TaSiC2 (R3m) by DFT (PBEsol) → unit cell volume (hexagonal axes, Z = 3) 145.7 Å³
NiSn (Pm3̄m, #221) by SevenNet-0 (machine-learned potential) → cell volume (2 atoms) 32.57 Å³, volume per atom 16.29 Å³
CsTlBr3 (Fm-3m) by DFT (PBE) → unit cell volume 1664 Å³, number of formula units Z 8
CaMnFeSi2 (I-4m2) by r2SCAN meta-GGA → volume of the unit cell (10 atoms) 163.8 Å³
NaLiTi₂O₄ (C2/m, #12) by PET-OMat-S (machine-learned potential) → unit cell volume 162.2 Å³, number of atoms in the cell 16, volume per atom 10.13 Å³
LaMnSi₃ (Fmm2, #42) by DFT (PBEsol) (remark: doubtful: it relaxed to a cell whose proportions differ from the given one's by over 8%) → unit-cell volume 340.7 Å³, number of atoms in the cell 20, volume per atom 17.04 Å³
Ba₂MgIrO₆ (Fm3̄m, #225) by r2SCAN meta-GGA → unit-cell volume (Z = 4) 527.6 Å³
Y2Br5 (P21/m) by r2SCAN+rVV10 → unit-cell volume (14 atoms) 407.8 Å³, volume per atom 29.13 Å³
Pt10In2CS (Pmmm) by DFT (PBE) → cell volume V 220.7 Å³, number of atoms in the cell 14
SrSO4 (I41/a) by DFT (PBE) → unit-cell volume 319.0 Å³, number of formula units Z 4
Ge₂TeI₂ (R3̄m, #166) by r2SCAN meta-GGA → unit cell volume (hexagonal axes, 15 atoms) 497.8 Å³
Pd₄Ni₄Si₃Ge (I4mm, #107) by DFT (PBEsol) → unit cell volume 303.2 Å³, number of formula units Z 2
Rb2ReCl6 (Fm-3m) by HSE06 hybrid DFT → conventional cell volume 1056 Å³, number of formula units Z 4
Ba₂YInTe₅ (Cmc2₁, #36) by revTPSS → volume of the conventional unit cell (36 atoms) 1305 Å³
rubidium bromate (RbBrO₃) (R3m, #160) by r2SCAN meta-GGA → volume of the unit cell (hexagonal axes) 270.0 Å³, number of formula units Z 3, volume per atom 18.00 Å³
AlIn2GaO6 (R3) by DFT-LDA → cell volume (hexagonal axes) 317.7 Å³, number of formula units Z 3
MgCd₃SeTe₃ (R3m, #160) by DFT (PBEsol) → cell volume V (hexagonal axes, 24 atoms) 772.3 Å³, volume per atom 32.18 Å³
Pb₄Sn₂Mg₂Te₃S₅ (P1, #1) by r2SCAN meta-GGA → unit cell volume 466.3 Å³, number of formula units Z 1
GaB₂As₃ (P3m1, #156) by DFT (PBEsol) → unit-cell volume 196.0 Å³, number of formula units Z 2
BaMnCuAs2 (I-4m2) by r2SCAN meta-GGA → unit cell volume (10 atoms) 221.3 Å³, volume per atom 22.13 Å³
SrRhAs (P6₃/mmc, #194) by r2SCAN meta-GGA → conventional cell volume (6 atoms) 138.7 Å³, volume per atom 23.11 Å³
ScAlSe₂Te (Imm2, #44) by DFT (PBEsol) → unit cell volume (10 atoms) 249.6 Å³
Sr₂MgRhO₆ (I4/m, #87) by r2SCAN meta-GGA → unit cell volume (20 atoms) 242.6 Å³, volume per atom 12.13 Å³
CdAgPt₂In₂ (P4̄m2, #115) by HSE06 hybrid DFT → cell volume 129.0 Å³, number of formula units Z 1, volume per atom 21.50 Å³
In4B4P2SbAs5 (I-42m) by DFT (PBEsol) → volume of the conventional unit cell (Z = 2) 640.8 Å³
CsAgBr₃ (I4/mmm, #139) by r2SCAN meta-GGA → cell volume 648.4 Å³, number of atoms in the cell 20
Pt₆Cu₅In (C2/m, #12) by r2SCAN meta-GGA → unit cell volume 341.8 Å³, number of atoms in the cell 24
Ta₅Nb₃Pt₂ (Amm2, #38) by r2SCAN+D3(BJ) → cell volume 343.3 Å³, number of atoms in the cell 20
lead sulfide (PbS) (I4/m, #87) by r2SCAN meta-GGA → unit-cell volume (48 atoms) 1382 Å³
Ba₄CuAuSi₆ (Fmm2, #42) by SevenNet-0 (machine-learned potential) → cell volume V 1250 Å³, number of atoms in the cell 48
C8H10ClN3O (P-1) by r2SCAN+rVV10 → unit-cell volume (Z = 2) 450.8 Å³
LiSeAsS (Pm) by DFT-LDA → unit cell volume (4 atoms) 76.19 Å³